* In₄GaP₅ (I4̄m2, #119): HSE06 unit cell volume 491.6 Å³, number of formula units Z 2
* Rb₂PdBr₄ (I4/mmm, #139): r2SCAN+rVV10 conventional cell volume 503.3 Å³, number of formula units Z 2
* TlBr (R3m, #160): r2SCAN+rVV10 unit cell volume (hexagonal axes) 700.7 Å³, number of formula units Z 9
* GeSb₂Se₄ (I4̄m2, #119): PBE cell volume V (Z = 2) 374.1 Å³, volume per atom 26.72 Å³
* AgCNS (C2/c): PBEsol conventional cell volume 551.9 Å³, number of atoms in the cell 32, volume per atom 17.25 Å³
* GaB₃NPAs₂ (Cm, #8): PBEsol volume of the unit cell 201.0 Å³, number of atoms in the cell 16
* YCu₂ (Imma, #74): r²SCAN cell volume V 212.3 Å³, number of formula units Z 4, volume per atom 17.69 Å³
* B2 MgSc (Pm3̄m, #221): PBE conventional cell volume (2 atoms) 46.54 Å³, volume per atom 23.27 Å³
* AgPS (Pnma, #62): r²SCAN volume of the conventional unit cell (Z = 4) 248.5 Å³
* beta-Li₃VF₆: r2SCAN+U unit cell volume 1225 Å³, number of atoms in the cell 120
* CaRh₆SiSb₃ (P6̄m2, #187): r²SCAN unit cell volume 187.7 Å³, number of atoms in the cell 11, volume per atom 17.06 Å³
* Sr₃Fe₂AmO₈ (P1, #1): r2SCAN+U unit cell volume 192.5 Å³, number of atoms in the cell 14
* Rb₃LuBr₆ (R3̄, #148): r²SCAN cell volume (hexagonal axes, Z = 3) 1208 Å³
* Ba₂V₃CrAs₄ (P4₂/mcm, #132): r²SCAN unit cell volume (20 atoms) 447.4 Å³
* Au₂Cu₂SnBi (I4mm, #107): MACE-MPA-0 (machine-learned potential) unit cell volume (Z = 2) 238.6 Å³
* Cs2SrCdCl6 (Fm-3m): PET-MAD-S 1.6+D3(BJ) (machine-learned potential) unit cell volume (Z = 4) 1272 Å³, volume per atom 31.81 Å³
* Al₃BP₃As (Pmm2, #25): PET-OMat-S (machine-learned potential) volume of the unit cell 151.0 Å³, number of atoms in the cell 8, volume per atom 18.88 Å³
* Ba2SbNbO6 (P4/mmm): MACE-MPA-0 (machine-learned potential) cell volume V (10 atoms) 155.4 Å³
* ZnSnSbP (Cc, #9): LDA unit cell volume 407.6 Å³, number of atoms in the cell 16
* NaBBr3 (P21/c): r2SCAN+rVV10 unit cell volume (20 atoms) 483.8 Å³
* HfTi₅Ni₄Zn₂ (I4/mmm, #139): r²SCAN volume of the conventional unit cell (24 atoms) 345.6 Å³, volume per atom 14.40 Å³
* CaBiN (Pmmn, #59): PBEsol volume of the conventional unit cell 126.7 Å³, number of atoms in the cell 6
* Cd₃Zn₂Te₅ (I4̄m2, #119): r²SCAN unit cell volume 649.3 Å³, number of formula units Z 2
* SnSi₃C₄ (Pmm2, #25): PBEsol unit cell volume 92.69 Å³, number of formula units Z 1, volume per atom 11.59 Å³